When monoclinic AgGeF₆ (C2/m, #12) is calculated with r²SCAN+rVV10, the total magnetic moment is 0.00 μB/formula unit.

When chiolite-type Na₅Cr₃F₁₄ is calculated with r²SCAN+U, the total magnetic moment is 0.00 μB/formula unit.

When trigonal Ti₃NbIn₂N₂ (P3m1, #156) is calculated with LDA, the total magnetic moment is 0.00 μB/formula unit.

We ran r²SCAN+rVV10 on monoclinic Rb₂GeSbOS₃I (P2₁, #4) and found that its total magnetic moment is 0.00 μB/formula unit.

When orthorhombic Ac₃MgIr (Cmcm, #63) is calculated with PBEsol, the total magnetic moment is 0.00 μB/formula unit.

We ran r²SCAN+U on tetragonal ZnNi₃O₄ (P4/mmm, #123) and found that its total magnetic moment is 0.00 μB/formula unit.

When tetragonal La₂CrRu₃P₄ (P4̄m2, #115) is calculated with r2SCAN (remark: another spin order may be lower), the total magnetic moment is 3.18 μB/formula unit.

When BaEu5Ca2Mg4 (I4/mmm) is calculated with r2SCAN (remark: another spin order may be lower), the total magnetic moment is 39.04 μB/formula unit.

We ran r2SCAN on orthorhombic In₁₂V₃WO₂₈ (Imm2, #44) (remark: the magnetic order is undecided) and found that its total magnetic moment is 1.00 μB/formula unit.

When rhombohedral CaZnO₂ (R3̄m, #166) is calculated with HSE06, the total magnetic moment is 0.00 μB/formula unit.

We ran r2SCAN on NaAsF6 (P1) and found that its total magnetic moment is 0.00 μB/formula unit.

We ran r²SCAN+U on rhombohedral K₂MnVCl₆ (R3̄, #148) and found that its total magnetic moment is 8.0 μB/formula unit.